{"compound": "Ag3Cd2PuO6", "space_group": "C2/m", "method": "DFT-r2SCAN", "energy above hull [meV/atom]": 20, "cohesive energy [eV/atom]": 3.94, "density [g/cm³]": 7.76, "formation energy with spin-orbit coupling [eV/atom]": -1.384}
{"compound": "Cu3TaSe4 (110) on Si (100), lattice match 3", "method": "r2SCAN+rVV10", "work of separation [J/m²]": 1.02, "shortest distance across [Å]": 2.23, "interface dipole [eV]": -0.836}
{"compound": "Nb2VRh5", "space_group": "Pbam", "method": "DFT-r2SCAN", "field gradient Vzz (Nb) [×10²¹ V/m²]": -1.16, "field gradient's asymmetry (Nb)": 0.54, "quadrupole coupling size (Nb) [MHz]": 8.99, "highest NQR line (Nb) [MHz]": 1.46, "field gradient Vzz (V) [×10²¹ V/m²]": -2.01, "field gradient's asymmetry (V)": 0.87}
{"compound": "Hf6Si2P", "space_group": "P-62m", "method": "DFT-r2SCAN", "volume [Å³/atom]": 18.4}
{"compound": "LaMn6Sn4Ge2", "space_group": "P6/mmm", "method": "DFT-r2SCAN", "states at the Fermi level per eV per atom of its element (La 5d)": 0.69, "states at the Fermi level per eV per atom of its element (La 4f)": 0.089, "states at the Fermi level per eV per atom of its element (Mn 3d)": 0.78, "states at the Fermi level per eV per atom of its element (Sn 5s)": 0.070, "states at the Fermi level per eV per atom of its element (Sn 5p)": 0.32, "states at the Fermi level per eV per atom of its element (Ge 4s)": 0.053}
{"compound": "zinc silicate phase III", "system": "Al(Si)", "method": "r2SCAN with HSE06 band edges", "remark": "further charges may be stable", "zero phonon line (electron capture at charge 0) [eV]": 2.78, "relaxation energy (electron capture at charge 0) [eV]": 1.19, "mean phonon energy (electron capture at charge 0) [meV]": 57, "lower bound on the Huang Rhys factor (electron capture at charge 0)": 21.0, "classical barrier to nonradiative capture (electron capture at charge 0) [eV]": 0.53, "emission peak if radiative (electron capture at charge 0) [eV]": 1.59}
{"compound": "RuRh3", "space_group": "P63/mmc", "system": "(0001) facet, d_slab = 4.3 Å", "method": "DFT-PBEsol", "remark": "doubtful", "density of states within about 0.2 eV of the Fermi level [states/eV per atom]": 1.921}
{"compound": "Sm3FeAlS7", "space_group": "P63", "method": "DFT-r2SCAN", "mean Bader basin volume (Sm) [Å³]": 17.6, "mean Bader basin volume (Fe) [Å³]": 10.7, "mean Bader basin volume (Al) [Å³]": 4.9, "mean Bader basin volume (S) [Å³]": 26.8}
{"compound": "CoNi7", "space_group": "P-6m2", "system": "(10-11) facet, terminated by 2 Ni over 2 Ni and 2 Ni", "method": "DFT-r2SCAN", "work function [eV]": 4.54}
{"compound": "CuScSnSe3", "space_group": "P21/m", "method": "DFT-r2SCAN", "calculated least direct gap with spin-orbit coupling [eV]": 1.21}
{"compound": "MoSe2 (molybdenum diselenide)", "space_group": "P21/m", "system": "(001)-plane biaxial strain: -2.4%", "method": "r2SCAN+D3(BJ)", "longest distance from Se to its first shell of neighbours [Å]": 2.608, "strain normal to the (001) plane [%]": 2.528}
{"compound": "K2Hg(NO3)2", "space_group": "C2/m", "method": "DFT-r2SCAN", "r2SCAN gap without the coupling [eV]": 3.41}
{"compound": "Sr2FeGaO5", "space_group": "Cmc21", "system": "evaluated at temperature T = 300 K", "method": "r2SCAN+U", "lattice thermal conductivity within one 100 nm grain (a) [W/(m K)]": 3.1, "lattice thermal conductivity within one 100 nm grain (b) [W/(m K)]": 1.5, "lattice thermal conductivity within one 100 nm grain (c) [W/(m K)]": 1.6}
{"compound": "SrMgBe2H8", "space_group": "P-3", "method": "DFT-HSE06", "calculated band gap [eV]": 5.34}
{"compound": "Au8InSi2", "space_group": "C2/m", "method": "DFT-r2SCAN", "states at Fermi level with spin-orbit coupling [per eV per atom]": 0.28}
{"compound": "double perovskite Ba2YBiO6", "space_group": "Fm-3m", "method": "DFT-r2SCAN", "shear modulus [GPa]": 76, "Young's modulus [GPa]": 190}
{"compound": "C6H5NO7PbS", "space_group": "P-1", "method": "r2SCAN+rVV10", "bulk modulus [GPa]": 24}
{"compound": "Cu3VSeS3", "space_group": "R3m", "method": "DFT-r2SCAN", "gap slope with pressure [meV/GPa]": 9.8, "calculated gap slope with log volume [eV]": -0.44, "calculated least direct gap slope with log volume [eV]": -1.09, "hydrostatic bulk modulus [GPa]": 45.2}
{"compound": "TlSrCdBr5", "space_group": "C2/c", "method": "r2SCAN+rVV10", "mean Bader charge (Tl) [e]": 0.74, "mean Bader charge (Sr) [e]": 1.59, "mean Bader charge (Cd) [e]": 1.04, "mean Bader charge (Br) [e]": -0.67}
{"compound": "C12H8N4O", "space_group": "Fdd2", "method": "r2SCAN+rVV10", "calculated least direct gap [eV]": 3.62}
{"compound": "UO2F2", "space_group": "R-3m", "method": "r2SCAN+rVV10", "mean Bader basin volume (U) [Å³]": 14.4, "mean Bader basin volume (O) [Å³]": 17.2, "mean Bader basin volume (F) [Å³]": 12.9}
{"compound": "VRuCoPt", "space_group": "Pmmm", "method": "HISS", "calculated band gap [eV]": 0.00}
{"compound": "CdSnO3 (cadmium metastannate)", "space_group": "R-3c", "method": "DFT (LDA)", "remark": "doubtful: it includes the strain energy of another functional's geometry", "formation energy [eV/atom]": -1.70}
{"compound": "Ir5Zn2GaB2", "space_group": "P4/mbm", "system": "iridium-193 Mössbauer spectra", "method": "DFT-r2SCAN", "mean isomer shift against Ir metal [mm/s]": -0.81}
{"compound": "Y4AuPTe2", "space_group": "P2/m", "method": "r2SCAN+rVV10", "electrons per atom (filled shells, Y 4d)": 2.1, "electrons per atom (filled shells, Au 5d)": 9.5, "band centre from the Fermi level (filled shells, Au 5d) [eV]": -5.31, "electrons per atom (filled shells, P 3p)": 4.0, "band centre from the Fermi level (filled shells, P 3p) [eV]": -3.09, "electrons per atom (filled shells, Te 5s)": 1.6}
{"compound": "PbMgSn2Cl8", "space_group": "P2/m", "method": "r2SCAN shifted to the HSE06 gap + spin-orbit coupling", "refractive index at long wavelengths": 2.05, "electronic permittivity": 4.21, "refractive index at 589 nm": 2.15, "birefringence at long wavelengths": 0.042, "birefringence at 589 nm": 0.037, "Abbe number": 14}
{"compound": "YMnIrSi2", "space_group": "I-4m2", "method": "DFT-r2SCAN", "electrons per atom (filled shells, Si 3p)": 3.0, "band centre from the Fermi level (filled shells, Si 3p) [eV]": -4.02}
{"compound": "LaFe4Al8", "space_group": "I4/mmm", "system": "magnetic ordering: ferromagnetic", "method": "DFT-PBEsol", "density of states within about 0.4 eV of the Fermi level [states/eV per atom]": 0.628, "spin polarisation near the Fermi level [%]": -33.18, "largest spin moment on one atom [μB]": 1.490}
{"compound": "C20H18OS", "space_group": "P21", "method": "r2SCAN+rVV10", "electrons per atom (filled shells, S 3p)": 3.7, "band centre from the valence band top (filled shells, S 3p) [eV]": -3.44}
{"compound": "C16H12CdN10S2", "space_group": "P-1", "system": "(001) facet, terminated by H over CH, H, half a plane of C, half a plane of C, N, C and C", "method": "r2SCAN+rVV10", "outer atoms move out from slab middle (H) [Å]": -0.10}
{"compound": "ZrRhBi", "space_group": "F-43m", "system": "hole-type charge carriers", "method": "r2SCAN + spin-orbit coupling", "remark": "The undoped crystal's own electrons and holes change the coefficient by 10 μV/K or more up to 10¹⁸ per cm³ at 900 K, and the second set's often at heavier doping and lower temperature too. Those values hang on the gap, and on giving electrons and holes the same relaxation time. HSE06 gives these bands a gap of 1.25 eV", "Seebeck coefficient at 900 K (doping 1e+18 per cm³) [μV/K]": 540, "Seebeck coefficient at 900 K (doping 1e+19 per cm³) [μV/K]": 486, "Seebeck coefficient at 900 K (doping 1e+20 per cm³) [μV/K]": 296, "Seebeck coefficient at 900 K (doping 1e+21 per cm³) [μV/K]": 144}
{"compound": "SrMg2Pd2Sn2", "space_group": "R-3m", "method": "DFT-r2SCAN", "states at the Fermi level per eV per atom of its element (Sr 4d)": 0.26, "states at the Fermi level per eV per atom of its element (Pd 4d)": 0.30, "states at the Fermi level per eV per atom of its element (Sn 5s)": 0.026, "states at the Fermi level per eV per atom of its element (Sn 5p)": 0.79}